Computed values

Crystal  Symmetry  Case  Theory  Remark  Result
LaAgOS (lanthanum silver oxysulfide)  P4/nmm, No. 129  conduction electrons  HSE06 with spin–orbit coupling  -  Seebeck coefficient (1e+18 cm⁻³ doping, 900 K) -516 μV K⁻¹; Seebeck coefficient (1e+19 cm⁻³ doping, 900 K) -320 μV K⁻¹; Seebeck coefficient (1e+20 cm⁻³ doping, 900 K) -144 μV K⁻¹
melt-quenched amorphous aluminum tantalum oxide (Ta/(Al+Ta) = 0.28)  -  -  r²SCAN+rVV10  a learned potential made the glass  mass density 4.90 g/cm³
YScMo₂  P4mm, No. 99  -  DFT-r2SCAN  -  Fermi-level DOS projected onto Y 4d orbitals (per eV per Y atom) 0.92; Fermi-level DOS projected onto Sc 3d orbitals (per eV per Sc atom) 0.76; Fermi-level DOS projected onto Mo 4d orbitals (per eV per Mo atom) 0.65
CsRbCa2Bi2  P4mm  at 600 K  r²SCAN+rVV10  -  median v_g (heat carriers, lowest-κ direction) 0.92 km/s; median relaxation time of heat-carrying phonons along the lowest-κ direction 7.5 ps